Simulation summary

Within r²SCAN, NiPt3Si8 (#221) is found to have a volume of the unit cell (Z = 1) of 183.1 Å³.
Within SevenNet-0 (machine-learned potential), Zn3SSe2 (#119) is found to have a conventional cell volume (Z = 2) of 269.5 Å³.
Within PET-OMat-S (machine-learned potential), AcTlSe2 (#166) is found to have a unit cell volume (hexagonal axes, 12 atoms) of 419.7 Å³ and a volume per atom of 34.97 Å³.
Within DFT-LDA, CaCrRh2 (#123) is found to have a unit cell volume (Z = 1) of 60.85 Å³.
Within r2SCAN+D3(BJ), Mo2NbSnS8 (Amm2) is found to have a volume of the unit cell of 945.0 Å³, a number of atoms in the cell of 48 and a volume per atom of 19.69 Å³.
Within SevenNet-0 (machine-learned potential), HfSnO4 (#166) is found to have a cell volume (hexagonal axes) of 201.9 Å³ and a number of formula units Z of 3.
cubic Na3SbSe4 (I-43m) was studied in SevenNet-0 (machine-learned potential), where its volume of the conventional unit cell equals 428.8 Å³, its number of formula units Z equals 2 and its volume per atom equals 26.80 Å³.
MnGe2 (#140) was studied in r²SCAN, where its conventional cell volume equals 182.6 Å³, its number of atoms in the cell equals 12 and its volume per atom equals 15.22 Å³.
Within r²SCAN, Th2TiWN6 (#225) is found to have a unit cell volume of 496.0 Å³ and a number of formula units Z of 4.
TiHf2TaSe8 (P2/m) was studied in vdW-DF2, where its unit cell volume (12 atoms) equals 320.0 Å³.
L12 Pt3Sn (#221) was studied in CHGNet 0.3.0 (machine-learned potential), where its cell volume V equals 67.03 Å³, its number of formula units Z equals 1 and its volume per atom equals 16.76 Å³.
Within SevenNet-0 (machine-learned potential), weberite Ca2Sb2O7 is found to have a unit-cell volume (44 atoms) of 579.4 Å³.
Pb3Nb2SnO9 (#8) was studied in GGA-PBEsol, where its volume of the unit cell equals 440.2 Å³ and its number of atoms in the cell equals 30.
NaN3 (R-3m) was studied in DFT-LDA, where its volume of the conventional unit cell (hexagonal axes) equals 161.0 Å³, its number of formula units Z equals 3 and its volume per atom equals 13.42 Å³.
modified-fluorite RuO2 was studied in GFN1-xTB (tight binding), where its volume of the conventional unit cell equals 116.7 Å³, its number of formula units Z equals 4 and its volume per atom equals 9.728 Å³.
Ti2Ga (P-62m) was studied in GGA-PBEsol, where its cell volume V (Z = 2) equals 96.18 Å³ and its volume per atom equals 16.03 Å³.
Within GGA-PBE, ErMn6Si3P (#187) is found to have a cell volume V of 146.0 Å³ and a number of formula units Z of 1.
Within r²SCAN, NaGdCu2P2 (#164) is found to have a unit cell volume of 108.6 Å³, a number of formula units Z of 1 and a volume per atom of 18.10 Å³.
Cs3CuCl5 (#2) was studied in r2SCAN+rVV10, where its volume of the conventional unit cell equals 550.4 Å³, its number of atoms in the cell equals 18 and its volume per atom equals 30.58 Å³.
Within optPBE-vdW, SiSb2Te4 (#166) is found to have a unit-cell volume (hexagonal axes) of 671.1 Å³ and a number of atoms in the cell of 21.
Within N12, Y3CoAl3Si2 (#189) is found to have a cell volume (9 atoms) of 162.0 Å³ and a volume per atom of 18.00 Å³.
Ba2LaRuO6 (#2) was studied in GGA-PBEsol, where its unit cell volume (10 atoms) equals 153.1 Å³ and its volume per atom equals 15.31 Å³.
Bi2CuInO6 (#10) was studied in r2SCAN+rVV10, where its conventional cell volume equals 134.4 Å³, its number of formula units Z equals 1 and its volume per atom equals 13.44 Å³.
CuAu-I AlGaAs2 was studied in GGA-PBE, where its unit cell volume equals 95.09 Å³, its number of formula units Z equals 1 and its volume per atom equals 23.77 Å³.
Within rVV10, antifluorite Mg2Ge is found to have a cell volume V (12 atoms) of 266.0 Å³.
Within HSE, Ir4Rh2NiAl7 (#12) is found to have a cell volume (28 atoms) of 366.6 Å³ and a volume per atom of 13.09 Å³.
hexagonal diamond Si was studied in GGA-PBEsol, where its cell volume V (4 atoms) equals 80.02 Å³.
Within r²SCAN, SrZrP2O8 (#147) is found to have a cell volume V (Z = 1) of 168.1 Å³.
Within r2SCAN+rVV10, BaAs2P (#12) is found to have a unit cell volume of 426.7 Å³, a number of atoms in the cell of 16 and a volume per atom of 26.67 Å³.
Al (#12) was studied in GGA-PBE, where its unit cell volume equals 32.96 Å³ and its number of atoms in the cell equals 2.
Within r2SCAN+rVV10, In3TiSe3S2 (P3) is found to have a volume of the unit cell (Z = 4) of 958.7 Å³ and a volume per atom of 26.63 Å³.
Within HSE, BaCr2O5 (#59) is found to have a conventional cell volume (16 atoms) of 227.2 Å³.